{"compound": "SrScAl4", "space_group": "No. 216", "method": "r²SCAN", "EFG Vzz (Sr) [×10²¹ V/m²]": 0.00, "EFG Vzz (Sc) [×10²¹ V/m²]": 0.00, "EFG Vzz (Al) [×10²¹ V/m²]": 0.72, "asymmetry parameter η of the Al EFG tensor": 0.00, "magnitude of the Al quadrupole coupling constant [MHz]": 2.55, "highest ν_NQR(Al) [MHz]": 0.765}
{"compound": "CaLaIrGe2", "space_group": "No. 12", "method": "r²SCAN", "EFG Vzz (Ca) [×10²¹ V/m²]": -1.80, "asymmetry parameter η of the Ca EFG tensor": 0.13, "magnitude of the Ca quadrupole coupling constant [MHz]": 1.77, "highest ν_NQR(Ca) [MHz]": 0.379, "EFG Vzz (La) [×10²¹ V/m²]": -2.60}